{"formula": "Cu2AgAu7AlO2", "sg": "P3m1", "xc": "r2SCAN+rVV10", "magnetic moment [μB/formula unit]": 0.00}
{"formula": "Cr12FeRu2", "sg": "I4/m", "xc": "r2SCAN", "remark": "doubtful; another spin order may be lower", "magnetic moment [μB/formula unit]": 2.80}
{"formula": "MnPdAs", "sg": "F-43m", "xc": "r2SCAN", "magnetic moment [μB/formula unit]": 4.2}
{"formula": "Li4Mg3Zn9In4S20", "sg": "P1", "xc": "r2SCAN+rVV10", "magnetic moment [μB/formula unit]": 0.00}
{"formula": "La3Mg3Ag2Zn", "sg": "P-62m", "xc": "PBE", "magnetic moment [μB/formula unit]": 0.00}
{"formula": "Li3LuAs2", "sg": "P-3m1", "xc": "r2SCAN", "magnetic moment [μB/formula unit]": 0.00}
{"formula": "Co5CuAl6", "sg": "Cmmm", "xc": "PBEsol", "remark": "other calculations of this phase find no net moment", "magnetic moment [μB/formula unit]": 0.59}
{"formula": "Cd2(PO4)F", "sg": "Pnnm", "xc": "HSE06", "magnetic moment [μB/formula unit]": 0.00}
{"formula": "PaHfO4", "sg": "P2/c", "xc": "r2SCAN", "magnetic moment [μB/formula unit]": 0.00}
{"formula": "epsilon′-iron monohydride", "xc": "HSE06", "magnetic moment [μB/formula unit]": 2.79}
{"formula": "FeCo2Pd2", "sg": "P-1", "xc": "r2SCAN", "remark": "another spin order may be lower", "magnetic moment [μB/formula unit]": 7.30}
{"formula": "Zr3Pd2Si3", "sg": "Cmcm", "xc": "PBE", "magnetic moment [μB/formula unit]": 0.00}